crystal; symmetry; functional; result
inverse spinel magnesium gallium oxide; Imma; r2SCAN; "cell volume V 282.5 Å³; number of formula units Z 4"
ScIn3Ga2N6; P3m1; PBEsol; cell volume V (12 atoms) 166.6 Å³
Sr2MgH6; P-3m1; rev-vdW-DF2; "cell volume V 107.5 Å³; number of atoms in the cell 9"
Ba4AgSe3; Pmmm; r2SCAN+rVV10; "cell volume V 293.7 Å³; number of atoms in the cell 8"
MgCd4Se5; I-4; vdW-DF3-opt2; "cell volume V 569.1 Å³; number of formula units Z 2"
half-Heusler HfPdSn; -; LDA; cell volume V (12 atoms) 241.0 Å³
Cs2K2ZnAs2; R-3m; PBEsol; cell volume V (hexagonal axes, 21 atoms) 830.6 Å³
WPd2Pt; I4/mmm; EAM (force field); cell volume V (8 atoms) 126.2 Å³
Pd2GaTe; Pmmn; r2SCAN+rVV10; "cell volume V 149.8 Å³; number of atoms in the cell 8"
GaPbBi2; Fm-3m; rMS-RPBEl; "cell volume V 454.0 Å³; number of formula units Z 4"
RbNbBr6; C2/c; PBE; "cell volume V 1290 Å³; number of formula units Z 4; volume per atom 40.32 Å³"
Ga5PAs3Sb; Cm; GFN1-xTB (tight binding); "cell volume V 491.9 Å³; number of atoms in the cell 20"
AuInBi; P63mc; MS-B86bl; "cell volume V (6 atoms) 158.6 Å³; volume per atom 26.44 Å³"
Zr2VC3; Immm; MS-B86bl; cell volume V (Z = 2) 140.6 Å³
LaPdInGa2; I-4m2; PBEsol; cell volume V (Z = 2) 204.3 Å³
NaAlS2; R3m; r2SCAN; "cell volume V (hexagonal axes) 215.9 Å³; number of atoms in the cell 12"
VZn; P4/nmm; PBEsol; "cell volume V 52.85 Å³; number of formula units Z 2; volume per atom 13.21 Å³"
Ac2SeSH2; C2/m; PET-OMat-S+D3(BJ) (machine-learned potential); cell volume V (Z = 2) 236.0 Å³
Ga4SbAs3; P-43m; PET-OMat-S (machine-learned potential); "cell volume V 202.8 Å³; number of atoms in the cell 8"
Hf2CoP; Amm2; vdW-DF-cx; cell volume V (Z = 2) 125.5 Å³
ZnCd5O6; P31m; r2SCAN+SOC; cell volume V (Z = 1) 185.0 Å³
CsO3Br; R3m; LDA; cell volume V (hexagonal axes, Z = 3) 255.0 Å³
AgScTa2O7; P4/mmm; MACE-MPA-0+D3(BJ) (machine-learned potential); "cell volume V (11 atoms) 153.9 Å³; volume per atom 13.99 Å³"
K3Nb2BiO9; P-3m1; HSE06; "cell volume V 196.5 Å³; number of atoms in the cell 15"
ScZn2Si; P4/mmm; PET-OMat-S (machine-learned potential); cell volume V (4 atoms) 64.50 Å³
KNa2BO3; Pmmn; r2SCAN; cell volume V (14 atoms) 185.4 Å³
In4P2BiSb; Pmm2; r2SCAN; "cell volume V 247.5 Å³; number of atoms in the cell 8"
zinc-blende HgSe; F-43m; r2SCAN; "cell volume V 236.4 Å³; number of formula units Z 4; volume per atom 29.55 Å³"
CsTlCu2Br2Cl2; C2; r2SCAN+SOC; "cell volume V 526.7 Å³; number of atoms in the cell 16"
SrLaPt2P2; P-3m1; PBEsol; "cell volume V (6 atoms) 126.0 Å³; volume per atom 21.00 Å³"
Ga2Si2O7; C2/m; SevenNet-0 (machine-learned potential); cell volume V (Z = 2) 237.1 Å³
ScRh2In; Fm-3m; r2SCAN; "cell volume V 261.2 Å³; number of formula units Z 4; volume per atom 16.32 Å³"